Calculated properties

PBEsol predicts that Sm3CSb (Pm-3m) has a PBEsol band gap excluding f states (at the Hubbard-I valence) of 0.0 eV.